First-principles data

Tl4Ta2S11 in P-1
functional: LAK
formation energy: -0.74 eV/atom

InSiTe3, sheet, +3% biaxial strain in its plane
functional: GW (G0W0@r²SCAN)
theoretical band gap: 1.92 eV

tetragonal AlIrSc2 in P4/mmm
functional: BEEF-vdW
remark: without LO-TO splitting
highest zone-center phonon frequency: 284 cm-1

cubic Mn6RhSi in Fm-3m
functional: r2SCAN
volume: 13.4 Å³/atom

tetragonal Al3Pd2Zn in P4/mmm
functional: r2SCAN
formation energy: -0.59 eV/atom

orthorhombic Bi2La3Sb in Immm
functional: r²SCAN+rVV10
states at the Fermi level: 0.078 per eV per atom

HfTi4MoN6 in C2/m, (110) surface, 8.6 Å film
functional: HSE06
remark: doubtful: it includes the strain energy of another functional's geometry
surface energy: 2.17 J/m2

tetragonal NbSiZr in P4/nmm
functional: r2SCAN
remark: metallic, and in good metals electrons carry most of the heat
bulk over shear modulus: 2.90
longitudinal sound speed: 5.97 km/s
transverse sound speed: 2.91 km/s
mean sound speed: 3.26 km/s
Debye temperature: 370 K
minimum lattice thermal conductivity: 0.95 W/(m K)

trigonal NiSc2Se5 in P-3m1
functional: r²SCAN+rVV10
density: 5.19 g/cm³
energy above competing phases: 88 meV/atom
cohesive energy: 4.63 eV/atom
states at Fermi level: 0.33 per eV per atom

Sc4Nb4Sn3Ge in I4mm
functional: HSE12s+SOC
volume: 20.9 Å³/atom

ScAs in P63/mmc, neutral Sc vacancy, 32-atom cell
functional: r2SCAN
mean outward shift of the defect site's first shell of neighbours: 0.031 Å
largest shift of a host atom: 0.124 Å

Na2CdSnS4 in I-4
functional: r²SCAN+rVV10
shear modulus: 7.2 GPa
Young's modulus: 19.9 GPa
Poisson ratio: 0.38
density: 3.25 g/cm³
hydrostatic bulk modulus: 18.7 GPa
universal anisotropy index: 9.2

Y3RuNi2 in P4/mmm
functional: PBEsol
formation energy: -0.35 eV/atom

monoclinic H2O4TbY in Pm
functional: r2SCAN
electron density of states mass: 0.49 m_e
effective density of conduction states at 300 K: 8.6e+18 per cm³
distance to the next conduction band: 0.44 eV
hole mass: 1.7 m_e
hole density of states mass: 2.3 m_e
effective density of valence states at 300 K: 9e+19 per cm³

monoclinic N6O4Si9 in P2_1
functional: r2SCAN
bulk modulus: 117 GPa

tetragonal Nb6TiV in P4/mmm, on the lattice of TiVMo6
functional: HSE06
density of states within about 0.2 eV of the Fermi level: 1.140 states/eV per atom

orthorhombic MnRh2Zr3 in Cmmm
functional: r2SCAN
plasma frequency: 4.07 eV
rms Fermi velocity: 3.57 ×10⁵ m/s
resistivity times mean free path: 11.9 ×10⁻¹⁶ Ω m²
lowest plasma frequency: 3.97 eV
highest plasma frequency: 4.17 eV
resistivity times mean free path along best axis: 11.3 ×10⁻¹⁶ Ω m²

Ba9Ge4O in I4/m, at 300 K
functional: r2SCAN
frequency below which heat is carried (50%): 21 cm-1
frequency below which heat is carried (90%): 87 cm-1

C10H4Cl2N2S in P-1
functional: r²SCAN+rVV10
field gradient Vzz (S): 24.0 ×10²¹ V/m²
field gradient's asymmetry (S): 0.64
quadrupole coupling size (S): 40.3 MHz
highest NQR line (S): 21.5 MHz

trigonal BiBr6RbSr in P-31c
functional: r²SCAN+rVV10
energy above hull: 38 meV/atom
cohesive energy: 3.18 eV/atom
density: 4.01 g/cm³
formation energy with spin-orbit coupling: -1.557 eV/atom

tetragonal B2CrV2 in P4/mbm
functional: r2SCAN
elastic constant (C11): 590 GPa
elastic constant (C12): 96.7 GPa
elastic constant (C13): 127 GPa
elastic constant (C33): 499 GPa
elastic constant (C44): 250 GPa
elastic constant (C66): 217 GPa

Zr2MnIr3Si4 in P-4m2
functional: r2SCAN
nearest neighbours (Ir–Si): 2.34 Å
nearest neighbours (Mn–Si): 2.44 Å
nearest neighbours (Zr–Si): 2.89 Å

rhombohedral KPrTe2(10-14) covered by fluorite-type PrH2(111)
functional: r²SCAN+rVV10
remark: this method failed a lab check: work of separation
work of separation: 0.679 J/m²

Fm-3m KBr(100) on Pmn21 Ag3PS4(100)
functional: r²SCAN+rVV10 with HSE06 band edges
valence offset (film less substrate): -1.40 eV
conduction offset (film less substrate): 1.82 eV

orthorhombic MgNSr in Cmcm
functional: r²SCAN+rVV10
interband ε2 (0.5 eV): 2.2
interband ε2 (0.75 eV): 1.2
interband ε2 (1 eV): 2.9
interband ε2 (1.25 eV): 9.4
interband ε2 (1.5 eV): 5.5
interband ε2 (2 eV): 0.52

MnFeAl4 in P4/mmm
functional: r2SCAN
net magnetic moment: 0.00 μB/atom

amorphous Si60P30Al10 oxide
functional: r²SCAN+rVV10
remark: a learned potential made the glass
harmonic heat capacity (500 K): 0.964 J/(g K)
harmonic heat capacity (600 K): 1.03 J/(g K)

rhombohedral La3O6Y in R-3, mobile holes (h⁺)
functional: r²SCAN with spin–orbit coupling
remark: The holes are so heavy that they may hop rather than move in bands, which the calculation assumes
Seebeck coefficient at 300 K (doping 1e+18 per cm³): 785 μV/K
Seebeck coefficient at 300 K (doping 1e+19 per cm³): 587 μV/K
Seebeck coefficient at 300 K (doping 1e+20 per cm³): 389 μV/K
Seebeck coefficient at 300 K (doping 1e+21 per cm³): 190 μV/K

rhombohedral AgPdSe2 in R-3m
functional: r2SCAN
states at the Fermi level: 0.45 per eV per atom

orthorhombic Bi2Ca in Cmcm
functional: r²SCAN with spin–orbit coupling
remark: The undoped crystal's own electrons and holes change the coefficient by 10 μV/K or more up to 10²¹ per cm³ at 300 K, up to 10²¹ at 600 K and up to 10²¹ at 900 K, and the second set's often at heavier doping and lower temperature too. Those values, of which some even have their sign reversed, hang on the overlap, and on giving electrons and holes the same relaxation time. r2SCAN can close a real gap
undoped Seebeck coefficient with scattering by density of states (600 K): -9 μV/K
undoped Seebeck coefficient with scattering by density of states (900 K): -16 μV/K

BaTbAgS3 in C2/m
functional: r²SCAN+rVV10
mean on site force constant (Ag): 32 N/m
mean on site force constant (Ba): 85 N/m
mean on site force constant (Tb): 125 N/m
mean on site force constant (S): 95 N/m

MgInAlO4 in P4122
functional: r2SCAN
energy above hull: 26 meV/atom
cohesive energy: 5.41 eV/atom
density: 5.05 g/cm³